r2SCAN predicts that BaNb2O6 (Pbam) has an average Bader volume of Ba of 23.0 Å³, an average Bader volume of Nb of 9.3 Å³ and an average Bader volume of O of 13.9 Å³.
r2SCAN predicts that FeSi<sub>4</sub>As<sub>4</sub> (P1) (remark: signs depend on the cell's orientation) has a r41 Pockels coefficient of 0.19 pm/V, a r63 Pockels coefficient of 0.17 pm/V, a r21 Pockels coefficient of -0.15 pm/V, a r33 Pockels coefficient of 0.14 pm/V, a r23 Pockels coefficient of 0.13 pm/V and a r52 Pockels coefficient of 0.11 pm/V.
r2SCAN+rVV10 shifted to the HSE06 gap gives InSBr (P2<sub>1</sub>/c) a static refractive index n(0) of 2.25, an electronic contribution to the dielectric constant of 5.04, a refractive index at 589 nm of 2.35, a Δn(λ → ∞) of 0.130, a double refraction for 589 nm light of 0.146 and a constringence of 17.
r2SCAN predicts that a neutral vacant germanium site (Vac<sub>Ge</sub>) in Al<sub>2</sub>Fe<sub>3</sub>Ge (P6<sub>3</sub>/mmc) (Ge-rich) has a ΔE<sub>f</sub> without atomic relaxation of 1.85 eV and a change in total magnetization of 0.0 μ_B.